Calculated properties

Cs2TeF4 (P4/mmm)
functional: r2SCAN+rVV10
net moment: 0.00 μB/formula unit

YO (R-3m)
functional: r²SCAN
total spin moment: 0.00 μB/formula unit

Cr5Ge (C2/c)
functional: r²SCAN
net magnetic moment per formula unit: 0.00 μB

Co5TiAs (P4/mmm)
functional: optPBE-vdW
remark: another spin order may be lower
magnetic moment per formula unit: 3.21 μB

Mg3(SO4)2(SeO4) (I41/amd)
functional: HSEsol
total spin moment: 0.00 μB per formula unit

PdNiTa8 (P4/mmm)
functional: r²SCAN
total magnetic moment: 0.00 μB per formula unit

Cs10AsNS8Cl4 (Imm2)
functional: HSEsol
magnetic moment: 0.00 μB/formula unit

InMgDy (P-62m)
functional: r²SCAN
remark: 4f moments left out
magnetic moment: 0.00 μB per formula unit

TaZn2N3 (Pmc21)
functional: r2SCAN+rVV10
magnetic moment per formula unit: 0.00 μB

Be2(PO4)I (R-3)
functional: r²SCAN
magnetic moment: 0.00 μB per formula unit

SnInF3 (Cm)
functional: rev-vdW-DF2
net moment: 0.00 μB per formula unit

Ir2VO7 (Cc)
functional: r2SCAN+rVV10
magnetic moment: 0.00 μB per formula unit

Ga5Sb3O12 (Ia-3d)
functional: r²SCAN
net moment per formula unit: 0.00 μB

WMgC2 (R-3m)
functional: r²SCAN
net magnetic moment: 0.00 μB/formula unit

Th6Ni5Bi4Sb4 (I-4)
functional: r²SCAN
net magnetic moment: 0.00 μB per formula unit

PtTbGe (Pnma)
functional: GGA-PBE
remark: 4f moments left out
net moment per formula unit: 0.00 μB

SrICl3 (R3m)
functional: r2SCAN+rVV10
magnetic moment: 0.00 μB/formula unit

VSnSe4 (P2/m)
functional: r2SCAN+rVV10
remark: another spin order may be lower
net moment: 1.10 μB/formula unit

Al5Mn3 (Cmmm)
functional: AM05
net magnetic moment: 0.00 μB per formula unit

NbSnO3 (P21/c)
functional: r2SCAN+rVV10
net moment per formula unit: 0.00 μB

Mg2SrSi2 (I4/mmm)
functional: r²SCAN
magnetic moment: 0.00 μB per formula unit

SrCoSc2S6 (C2/m)
functional: r²SCAN
remark: the magnetic order is undecided
magnetic moment: 0.5 μB per formula unit

FeRh4Si2 (R-3m)
functional: rMS-RPBEl
magnetic moment: 4.07 μB/formula unit

Si2Se3S (I212121)
functional: r2SCAN+rVV10
net magnetic moment: 0.00 μB per formula unit